compound; symmetry; method; result
Ti4Rh4AsP3; P-43m, No. 215; PET-OMAD-S (machine-learned potential); "cell volume 187.8 Å³; number of atoms in the cell 12"
Mn2Pt4ZnGa; P4/mmm, No. 123; r2SCAN; "unit cell volume (8 atoms) 116.6 Å³; volume per atom 14.58 Å³"
ScZr2Ni2; P4/mbm, No. 127; r2SCAN; unit cell volume (10 atoms) 176.7 Å³
Sr3In4Ge2; C2/m, No. 12; PET-OMAD-S (machine-learned potential); "unit cell volume 495.7 Å³; number of formula units Z 2"
SnOBr2; C2/m, No. 12; r²SCAN+rVV10; unit cell volume (16 atoms) 385.1 Å³
InGa4Sb5; Imm2, No. 44; PBEsol; "unit cell volume 594.0 Å³; number of atoms in the cell 20"
HgSTe4; Pmmn; r2SCAN; "unit cell volume 396.8 Å³; number of atoms in the cell 12"
MgCdSSe; P3m1; MACE-MPA-0 (machine-learned potential); "unit cell volume 106.8 Å³; number of atoms in the cell 4"
Ta2V3C2N3; P3m1, No. 156; r2SCAN; unit cell volume (10 atoms) 97.45 Å³
Rb2KAlF6; Fm-3m; r2SCAN; volume of the unit cell (40 atoms) 648.4 Å³
Zr3TiPd2; Amm2; PET-OMat-S (machine-learned potential); "unit cell volume 230.5 Å³; number of atoms in the cell 12"
GaCH3Te; P3m1, No. 156; r²SCAN+rVV10; "unit cell volume 94.74 Å³; number of atoms in the cell 6; volume per atom 15.79 Å³"
Zn4PdO5; P42/mmc; r2SCAN; "volume of the conventional unit cell 239.4 Å³; number of formula units Z 2; volume per atom 11.97 Å³"
Rb2MnFeSe4; Fddd, No. 70; r²SCAN+rVV10; "volume of the unit cell 1875 Å³; number of formula units Z 8; volume per atom 29.30 Å³"
A15 Mo3Ga; -; PET-OMat-S (machine-learned potential); "cell volume V (8 atoms) 121.9 Å³; volume per atom 15.24 Å³"
Lu4PdPt3P4; Fmm2, No. 42; PBEsol; "unit-cell volume 849.0 Å³; number of atoms in the cell 48"